1. ScNbO4 (C2/c): DFT-PBEsol total energy with respect to the P-4m2 structure -89.33 meV atom⁻¹